{"formula": "BaCaSnF8", "sg": "Cm", "xc": "MS1", "unit-cell volume (22 atoms) [Å³]": 360.1}
{"formula": "Ca2SnPtO6", "sg": "C2/m", "xc": "DFT (LDA)", "volume of the unit cell [Å³]": 226.6, "number of formula units Z": 2}
{"formula": "Ni5CuGa4", "sg": "P4/mmm", "xc": "DFT (PBEsol)", "conventional cell volume [Å³]": 117.4, "number of formula units Z": 1}
{"formula": "PtAl4Ge", "sg": "P4/mmm", "xc": "DFT (r2SCAN)", "unit cell volume (Z = 1) [Å³]": 106.9}
{"formula": "fluorite magnesium fluoride", "sg": "Fm-3m", "xc": "DFT (PBEsol)", "unit cell volume (12 atoms) [Å³]": 120.3}
{"formula": "NbAuAl", "sg": "P-6m2", "xc": "DFT (PBEsol)", "unit cell volume (3 atoms) [Å³]": 49.70}
{"formula": "MgRuSb2", "sg": "R3m", "xc": "DFT (PBE)", "cell volume V (hexagonal axes) [Å³]": 303.1, "number of atoms in the cell": 12}
{"formula": "ScOCl", "sg": "Pmmn", "xc": "DFT (r2SCAN)", "volume of the unit cell [Å³]": 115.2, "number of formula units Z": 2, "volume per atom [Å³]": 19.20}
{"formula": "MgGe2ZnO4", "sg": "Cmmm", "xc": "MACE-MPA-0 (machine-learned potential)", "conventional cell volume [Å³]": 198.3, "number of atoms in the cell": 16, "volume per atom [Å³]": 12.39}
{"formula": "TiVO4", "sg": "I41md", "xc": "DFT (r2SCAN)", "conventional cell volume [Å³]": 243.6, "number of formula units Z": 4}
{"formula": "MgZrCo4", "sg": "F-43m", "xc": "DFT (r2SCAN)", "unit cell volume [Å³]": 323.8, "number of formula units Z": 4, "volume per atom [Å³]": 13.49}
{"formula": "Hf3FeCo2N", "sg": "Fd-3m", "xc": "DFT (r2SCAN)", "cell volume V (Z = 16) [Å³]": 1575}
{"formula": "W3MoO12", "sg": "P4", "xc": "DFT (PBE)", "cell volume [Å³]": 226.8, "number of formula units Z": 1, "volume per atom [Å³]": 14.18}
{"formula": "InAlN2", "sg": "Pmn21", "xc": "DFT (PBEsol)", "conventional cell volume [Å³]": 101.8, "number of formula units Z": 2, "volume per atom [Å³]": 12.73}
{"formula": "Al2Ga2N3As", "sg": "P3m1", "xc": "SCAN+rVV10", "remark": "doubtful: the cell isn't fully relaxed", "conventional cell volume (Z = 1) [Å³]": 106.8}
{"formula": "ZrW2MoN2", "sg": "P4mm", "xc": "r²SCAN+rVV10", "unit cell volume [Å³]": 76.85, "number of atoms in the cell": 6}
{"formula": "Ca2CdZnS4", "sg": "P4/mmm", "xc": "DFT (PBE)", "volume of the unit cell [Å³]": 170.6, "number of atoms in the cell": 8, "volume per atom [Å³]": 21.32}
{"formula": "In4NP2As", "sg": "Amm2", "xc": "DFT (r2SCAN)", "unit cell volume (16 atoms) [Å³]": 377.4}
{"formula": "Pd5Au2Zn2", "sg": "C2/m", "xc": "DFT (PBEsol)", "unit cell volume [Å³]": 266.2, "number of formula units Z": 2}
{"formula": "MoIrPd", "sg": "P2/m", "xc": "DFT (r2SCAN)", "unit-cell volume (18 atoms) [Å³]": 266.2}
{"formula": "γ-TiCu", "sg": "P4/nmm", "xc": "DFT (r2SCAN)", "cell volume V (4 atoms) [Å³]": 56.40, "volume per atom [Å³]": 14.10}
{"formula": "HfRh6Ga", "sg": "P4/mmm", "xc": "rev-vdW-DF2", "unit cell volume [Å³]": 117.1, "number of atoms in the cell": 8}
{"formula": "HgCd3Te4", "sg": "R3m", "xc": "DFT (r2SCAN)", "unit cell volume (hexagonal axes, 24 atoms) [Å³]": 848.2, "volume per atom [Å³]": 35.34}
{"formula": "PtPdSe4", "sg": "C2/m", "xc": "r²SCAN+D3(BJ)", "unit cell volume [Å³]": 267.1, "number of atoms in the cell": 12}
{"formula": "Ni3Al2Bi", "sg": "P-6m2", "xc": "hybrid DFT (HSE06)", "unit cell volume (Z = 1) [Å³]": 92.90, "volume per atom [Å³]": 15.48}
{"formula": "σ-Ta2Al", "sg": "P42/mnm", "xc": "r²SCAN0", "cell volume V (30 atoms) [Å³]": 506.7}
{"formula": "Ba3GeO", "sg": "Pm-3m", "xc": "r²SCAN+rVV10", "volume of the unit cell [Å³]": 152.6, "number of atoms in the cell": 5}
{"formula": "TiCo2Al5", "sg": "P2/m", "xc": "DFT (r2SCAN)", "cell volume (Z = 1) [Å³]": 109.5}
{"formula": "MgSc3Ru2", "sg": "P4/mmm", "xc": "hybrid DFT (HSE06)", "unit cell volume [Å³]": 113.5, "number of formula units Z": 1}
{"formula": "La5Sn3Cl", "sg": "P63/mcm", "xc": "DFT (r2SCAN)", "conventional cell volume (Z = 2) [Å³]": 561.9}
{"formula": "MgSc4Zr", "sg": "P4/mmm", "xc": "MACE-MPA-0 (machine-learned potential)", "cell volume (6 atoms) [Å³]": 144.2}
{"formula": "Pd8Bi", "sg": "I4/mmm", "xc": "DFT (r2SCAN)", "unit cell volume (Z = 2) [Å³]": 285.3}